Computed values

r²SCAN run on CuFe₂Rh₃S₈ [R3m] finished: Curie transition temperature = 441 K, T_ord (mean field) = 726 K, Curie–Weiss θ = -819 K, spin-wave bandwidth = 90 meV
r²SCAN run on La₃CoTe [P6₃/m] finished: Curie transition temperature = 596 K, T_ord (mean field) = 1140 K, Curie–Weiss θ = 1140 K, spin-wave bandwidth = 367 meV
r²SCAN run on V₂MnFe [Fm-3m] (remark: may be wrong, to judge by measurements) finished: Curie transition temperature = 2610 K, T_ord (mean field) = 3270 K, Curie–Weiss θ = -5290 K, spin-wave bandwidth = 875 meV
r²SCAN run on K₂VS₂F [P-3m1] finished: Curie transition temperature = 81 K, T_ord (mean field) = 172 K, Curie–Weiss θ = 172 K, spin-wave bandwidth = 67 meV
r²SCAN+U+rVV10 run on Rb₂MnI₅ [I4mm] finished: Curie transition temperature = 158 K, T_ord (mean field) = 202 K, Curie–Weiss θ = 202 K, spin-wave bandwidth = 48 meV, spin wave stiffness parameter D_sw = 262 meV Å², exchange stiffness constant = 1.2 pJ/m
r²SCAN+U run on ZnNiFeF₆ [P4₂nm] finished: Curie transition temperature = 15 K, T_ord (mean field) = 32 K, Curie–Weiss θ = -28 K, spin-wave bandwidth = 8.0 meV, spin wave stiffness parameter D_sw = 19 meV Å², exchange stiffness constant = 0.14 pJ/m
r²SCAN run on Cs3K2IrO6 [C2/m] finished: Curie transition temperature = 64 K, T_ord (mean field) = 94 K, Curie–Weiss θ = 94 K, spin-wave bandwidth = 51 meV